Simulation summary

When a-Si₂₄.₉Zr₇.₅B₃.₂O₅₄.₁N₁₀.₃ is calculated with r2SCAN+rVV10 (remark: a learned potential made the glass), the optical relative permittivity ε_opt is 2.94 and the total static dielectric constant is 6.98.
We ran r2SCAN+rVV10 on an amorphous solid of 63.4% SiO2, 36.6% SrO by moles (remark: a learned potential made the glass) and found that its optical relative permittivity ε_opt is 2.54 and its total static dielectric constant is 7.69.
When a-La₃₀.₃Zr₈.₁O₆₁.₆ is calculated with r2SCAN+rVV10 (remark: a learned potential made the glass), the optical relative permittivity ε_opt is 4.29 and the total static dielectric constant is 25.5.
When a-Hf₂₀Zr₇.₉La₆.₅O₆₅.₆ is calculated with r2SCAN+rVV10 (remark: a learned potential made the glass), the optical relative permittivity ε_opt is 4.32 and the total static dielectric constant is 20.8.
We ran r2SCAN+rVV10 on amorphous Si58Al15B14Sr13 oxynitride with 58% N (remark: a learned potential made the glass) and found that its optical relative permittivity ε_opt is 3.29 and its total static dielectric constant is 8.50.
We ran r2SCAN+rVV10 on a-Ti₂₄.₉Al₁₀.₂O₆₅ (remark: a learned potential made the glass) and found that its optical relative permittivity ε_opt is 4.75 and its total static dielectric constant is 22.1.
We ran r2SCAN+rVV10 on amorphous As25Sn7Se68 (remark: a learned potential made the glass) and found that its optical relative permittivity ε_opt is 7.99 and its total static dielectric constant is 11.4.
When a-Zn₂₄.₉W₈Ga₇.₂O₅₉.₈ is calculated with r2SCAN+rVV10 (remark: a learned potential made the glass), the optical relative permittivity ε_opt is 3.79 and the total static dielectric constant is 12.4.
When a-Al₂₃Si₁₀.₄Zr₃.₇O₆₂.₈ is calculated with r2SCAN+rVV10 (remark: a learned potential made the glass), the optical relative permittivity ε_opt is 2.80 and the total static dielectric constant is 8.34.
We ran r2SCAN+rVV10 on a-Hf₃₆.₆O₄₃.₇N₁₉.₇ (remark: a learned potential made the glass) and found that its optical relative permittivity ε_opt is 5.39 and its total static dielectric constant is 23.3.
We ran r2SCAN+rVV10 on a-In₂₄Al₁₃Zn₃.₇O₅₉.₃ (remark: a learned potential made the glass) and found that its optical relative permittivity ε_opt is 3.84 and its total static dielectric constant is 14.2.
We ran r2SCAN+rVV10 on amorphous Al65Si19La16 oxide (remark: a learned potential made the glass) and found that its optical relative permittivity ε_opt is 2.97 and its total static dielectric constant is 10.2.